Calculated properties

1. LiTiCl4 (P2/m): r2SCAN+U+rVV10 layer spacing in the crystal 5.79 Å, shortest contact between layers 3.60 Å